Simulation summary

r2SCAN+rVV10 gives triclinic Sn(SO₄)Br₂ (space group P-1) a ¹¹⁹Sn Mössbauer quadrupole splitting ΔEQ of 2.23 mm/s.